r2SCAN predicts that Ag3Ga3Sn in P63/mmc has a density of states at the Fermi level with spin-orbit coupling of 0.42 per eV per atom.
r2SCAN gives Au3BiSb in P-1 a density of states at the Fermi level with spin-orbit coupling of 0.38 per eV per atom.
r2SCAN predicts that MgPd2Sn2 in Pmmn has a density of states at the Fermi level with spin-orbit coupling of 0.29 per eV per atom.
r2SCAN predicts that Ti5TaC5 in C2/m has a density of states at the Fermi level with spin-orbit coupling of 0.34 per eV per atom and an E_coh (SOC) of 7.19 eV/atom.
r2SCAN predicts that TaMn5Al4 in P4/mmm has a density of states at the Fermi level with spin-orbit coupling of 0.39 per eV per atom and an E_coh (SOC) of 4.05 eV/atom.
r2SCAN predicts that HfNb5 in Cmmm has a density of states at the Fermi level with spin-orbit coupling of 1.50 per eV per atom and an E_coh (SOC) of 6.26 eV/atom.
r2SCAN gives Pd2PtSe4 in Imma a density of states at the Fermi level with spin-orbit coupling of 0.34 per eV per atom.
r2SCAN predicts that Y2Ir3PtGe4 in P-4m2 has a density of states at the Fermi level with spin-orbit coupling of 0.36 per eV per atom.